Computed values

| compound | symmetry | theory | result |
|---|---|---|---|
| ordered PtSn0.5Si0.5 | Pmn2_1 | DFT (PBEsol) | cell volume 136.0 Å³; number of atoms in the cell 8; volume per atom 17.01 Å³ |
| ZrIrSn | P-62c | rev-vdW-DF2 | unit cell volume (Z = 6) 344.7 Å³; volume per atom 19.15 Å³ |
| WRh3 | P6_3/mmc | DFT (PBEsol) | volume of the unit cell (Z = 2) 110.9 Å³; volume per atom 13.86 Å³ |
| Cu8NiTa10F60 | I4/m | r²SCAN+U | conventional cell volume (158 atoms) 3860 Å³ |
| YCd2Si2 | P-3m1 | DFT (LDA) | volume of the unit cell 105.5 Å³; number of formula units Z 1; volume per atom 21.10 Å³ |
| YGa2AlO6 | R3 | DFT (PBE) | unit cell volume (hexagonal axes, 30 atoms) 317.8 Å³; volume per atom 10.59 Å³ |
| Cd2As2O7 | P-1 | r²SCAN-L | unit-cell volume (Z = 2) 307.3 Å³; volume per atom 13.97 Å³ |
| Mg2Hf2Zr | I4/mmm | r²SCAN+SOC | unit-cell volume 222.9 Å³; number of atoms in the cell 10 |
| BaLaAu2Sn2 | P-3m1 | MACE-MPA-0 (machine-learned potential) | unit-cell volume (6 atoms) 174.3 Å³; volume per atom 29.05 Å³ |
| Hf3IrAl3Ge2 | P-62m | DFT (r2SCAN) | volume of the unit cell (9 atoms) 153.2 Å³; volume per atom 17.02 Å³ |
| CuIn2Sn2 | I4/mmm | optB88-vdW | cell volume 250.7 Å³; number of formula units Z 2 |
| ordered Na0.5Li0.5TaS2 | P-3m1 | hybrid DFT (HSE06) | cell volume V (8 atoms) 132.0 Å³; volume per atom 16.50 Å³ |